DFT results

ordered Si$_{0.5}$Ge$_{0.5}$ [P-6m2]
functional: PBEsol
bulk modulus: 81 GPa